When CaCu4Ga in P-6m2 is calculated with r2SCAN meta-GGA, the magnetic moment per formula unit is 0.00 μB.
We ran HSE06 hybrid DFT on zinc-blende MgSe in F-43m and found that its total spin moment is 0.00 μB/formula unit.
We ran HSE06 hybrid DFT on RbCu$_{2}$TaS$_{4}$ in Ama2, #40 and found that its total spin moment is 0.00 μB per formula unit.
We ran r2SCAN meta-GGA on Co$_{2}$Ni$_{3}$Ir in C2/m, #12 and found that its total spin moment is 6.79 μB per formula unit.
When RaAc$_{2}$O$_{4}$ in Fd-3m, #227 is calculated with HSE06 hybrid DFT, the net moment per formula unit is 0.00 μB.
We ran GGA-PBE on Ge$_{2}$Sb$_{4}$Te$_{5}$ in R-3m, #166 and found that its total spin moment is 0.00 μB/formula unit.
We ran r2SCAN meta-GGA on BaMn$_{3}$S$_{4}$ in Cmc2$_{1}$, #36 and found that its net magnetic moment is 0.00 μB/formula unit.
We ran GAM on V$_{3}$Fe$_{4}$ in I4/mmm, #139 (remark: doubtful; another spin order may be lower) and found that its total magnetic moment per formula unit is 6.43 μB.
When BaCoOSe in Cmcm is calculated with GGA-PBE (remark: another spin order may be lower), the total magnetic moment is 2.97 μB per formula unit.
We ran r²SCAN+U on Sr5BiNi2O10 in I4/mmm and found that its net magnetic moment is 1.01 μB/formula unit.
When Zn$_{2}$Mn$_{3}$O$_{8}$ in P4$_{3}$32, #212 is calculated with HSE06 hybrid DFT (remark: the magnetic order is undecided), the total spin moment is 0.00 μB per formula unit.
When zirconium(II) fluoride in P6$_{3}$/mmc, #194 is calculated with HSE06+D3, the net moment per formula unit is 0.00 μB.